Calculated properties

With LDA, we obtain for AuBr in P42/ncm a cell volume V of 203.6 Å³ and a number of formula units Z of 4.
With r²SCAN+rVV10, we obtain for CoCuCrS4 in P222, #16 (remark: doubtful) a unit cell volume (7 atoms) of 138.9 Å³ and a volume per atom of 19.84 Å³.
With HSE06, we obtain for CaCrO4 in Imma, #74 a volume of the unit cell (Z = 4) of 341.9 Å³ and a volume per atom of 14.25 Å³.
With HSE06, we obtain for SrPt2Ag3 in P6/mmm a unit cell volume of 122.6 Å³ and a number of formula units Z of 1.
Calculations on Rh3Pb2Sn in P6/mmm, #191 with r²SCAN+rVV10 yield a volume of the conventional unit cell of 121.3 Å³ and a number of formula units Z of 1.
With r²SCAN+U, we obtain for LiUO3 in R3c, #161 a volume of the unit cell (hexagonal axes, Z = 6) of 384.3 Å³.
With HSE06+D3, we obtain for B2 NiAl a volume of the conventional unit cell of 22.48 Å³, a number of atoms in the cell of 2 and a volume per atom of 11.24 Å³.
Calculations on Au6LiAg in Cmmm, #65 with PET-MAD-S 1.6 (machine-learned potential) yield a unit cell volume of 276.1 Å³ and a number of atoms in the cell of 16.